First-principles data

formula; space group; functional; remark; result
Ga2 Hg1 Lu1 Zr1; Pmc21; PBE; -; "volume of the unit cell 204.5 Å³; number of atoms in the cell 10"
Al1 Co4 Ti3; Fmmm; PBEsol; -; unit cell volume (Z = 4) 397.1 Å³
Bi2 Cu4 O4 S5 Sb2; I4/mmm; r2SCAN+rVV10; -; cell volume (Z = 2) 553.5 Å³
Ga1 I5 La4; C2/m; r2SCAN+rVV10; -; "unit-cell volume (20 atoms) 772.4 Å³; volume per atom 38.62 Å³"
NiFe3O6; Cmmm; PBEsol; "not the ground state; doubtful: the cells may be in different spin or electronic states, so their differences needn't come from the stated change"; unit cell volume (Z = 2) 181.9 Å³
CoAg; R-3m; SevenNet-0 (machine-learned potential); -; "volume of the conventional unit cell (hexagonal axes, Z = 3) 87.45 Å³; volume per atom 14.57 Å³"
Pd2 Sc2 Sn1; P4/mbm; PET-OMat-S (machine-learned potential); -; "cell volume 193.7 Å³; number of atoms in the cell 10"
Co1 Si2 Ta1 Zr1; I-4m2; r²SCAN; -; "volume of the conventional unit cell 158.6 Å³; number of formula units Z 2"
Ge2 Hf2 Pd4 Si2 Zr1; Immm; PBEsol; -; "volume of the conventional unit cell (22 atoms) 353.3 Å³; volume per atom 16.06 Å³"
SrZrN2; R-3m; LDA; -; "unit cell volume (hexagonal axes) 167.9 Å³; number of atoms in the cell 12"
Bi4 Ni2 O9; P21/c; r2SCAN+U; -; "conventional cell volume 782.4 Å³; number of formula units Z 4"
Mo1 Ni1 Ru1 Si3; R3m; r²SCAN; -; "unit cell volume (hexagonal axes) 263.1 Å³; number of formula units Z 3"
BaY3InSi2; P21/c; r²SCAN; -; "unit-cell volume (70 atoms) 1974 Å³; volume per atom 28.20 Å³"
Ba1 Bi1 Na1 Zn1; F-43m; HSE06; -; unit cell volume (16 atoms) 527.2 Å³
As1 K1 O2; R-3m; r²SCAN; -; "cell volume (hexagonal axes) 171.2 Å³; number of atoms in the cell 12"
Mg1 Rh4 Sc3 Te4; P-43m; r2SCAN+rVV10; -; cell volume V (Z = 1) 244.0 Å³
Bi1 K1 Li2; Fm-3m; r²SCAN; -; unit-cell volume (16 atoms) 394.7 Å³
W4S6TeSe; P1; r2SCAN+D3(BJ); -; conventional cell volume (12 atoms) 231.9 Å³
Ag1 Cd2 In1 S4; Cm; r²SCAN; -; "cell volume 400.2 Å³; number of formula units Z 2; volume per atom 25.01 Å³"
As1 F1 O1; Pna21; HSE06+D3(BJ); -; "volume of the unit cell 205.2 Å³; number of atoms in the cell 12"
PtSiSb2; P21/c; r²SCAN; -; cell volume V (Z = 8) 743.7 Å³
Cu2 Hg1 S4 Si1; I-42m; r²SCAN; -; "cell volume V 307.2 Å³; number of atoms in the cell 16; volume per atom 19.20 Å³"
rock salt NaCl; -; MACE-MPA-0 (machine-learned potential); -; "unit cell volume 186.5 Å³; number of atoms in the cell 8"
As2 Cr1 Zr1; P-3m1; optPBE-vdW; -; "conventional cell volume (Z = 1) 75.62 Å³; volume per atom 18.90 Å³"
Rb2HfBi2; Ibam; r²SCAN; -; "volume of the conventional unit cell 902.8 Å³; number of formula units Z 4; volume per atom 45.14 Å³"
As1 Cl1 Cu5 Li2; P4/nmm; r²SCAN; -; "unit cell volume 252.4 Å³; number of formula units Z 2; volume per atom 14.02 Å³"
Ac1 O6 Rb1 Se2; Cc; r²SCAN; -; volume of the unit cell (40 atoms) 762.8 Å³
LaIn3B4O12; R32; SevenNet-l3i5 (machine-learned potential); -; cell volume (hexagonal axes, Z = 3) 716.4 Å³
Ga1 P1 Zr2; R-3m; r2SCAN+SOC; -; "volume of the unit cell (hexagonal axes, 12 atoms) 232.7 Å³; volume per atom 19.39 Å³"
Ag3 Cu2; C2/m; PBEsol; -; "volume of the conventional unit cell (Z = 2) 146.0 Å³; volume per atom 14.60 Å³"
La3Th; Pm-3m; r²SCAN; -; volume of the conventional unit cell (4 atoms) 140.2 Å³
Fe2 Ge1; P-3m1; r²SCAN; -; "unit-cell volume 73.86 Å³; number of atoms in the cell 6"